Calculated properties

F<sub>5</sub>LiPd (C2/c, no. 15), wavelength: 193
functional: HSE06 with independent particles, at long wavelengths
long-wavelength refractive index (HSE06-IPA): 1.78
static birefringence Δn (HSE06, IPA): 0.087